{"compound": "Rb2HfClBr5", "space_group": "I4mm", "method": "PBEsol", "formation energy [eV per atom]": -1.8}
{"compound": "ordered AlSb0.125As0.875", "space_group": "F-43m, #216", "system": "arsenic on the antimony site, in the growth that favours it most", "method": "r2SCAN with HSE06 band edges", "remark": "Its formation energy is below zero at every Fermi level, so either the crystal takes up this defect in bulk, or a competing phase that would limit it isn't listed", "formation energy with Fermi level in mid gap [eV]": -0.41}
{"compound": "ordered Ga0.5Al0.5Bi", "space_group": "R3m, #160", "method": "r2SCAN+rVV10", "rms displacement at 298 K (Ga, c) [Å]": 0.130, "rms displacement at 298 K (Ga, perpendicular to c) [Å]": 0.129, "rms displacement at 298 K (Al, c) [Å]": 0.123, "rms displacement at 298 K (Al, perpendicular to c) [Å]": 0.124, "rms displacement at 298 K (Bi, c) [Å]": 0.117, "rms displacement at 298 K (Bi, perpendicular to c) [Å]": 0.117}
{"compound": "C2SiV3", "space_group": "P63/mmc, #194", "method": "r2SCAN", "volume [Å³ per atom]": 10}
{"compound": "Ca2TaWN5", "space_group": "Cmc21", "system": "at 300 K", "method": "r2SCAN", "lattice thermal conductivity (a) [W/(m K)]": 8.1, "lattice thermal conductivity (b) [W/(m K)]": 1.6, "lattice thermal conductivity (c) [W/(m K)]": 2.6}
{"compound": "ordered CuIn0.5Al0.5SeS", "space_group": "C2, #5", "method": "r2SCAN", "largest longitudinal e [C/m²]": 0.19, "largest longitudinal d [pC/N]": 2.4, "largest shear d [pC/N]": 4.8, "size of hydrostatic d [pC/N]": 0.0, "largest longitudinal g [mV m/N]": 26.2, "largest thickness coupling k2 [%]": 0.3}
{"compound": "As2CoNiS2", "space_group": "P21, #4", "method": "HSE06", "computed gap of one spin [eV]": 2.26}
{"compound": "Ru2P on a SiGe(001) substrate", "method": "r2SCAN", "interface energy [J/m²]": 0.60}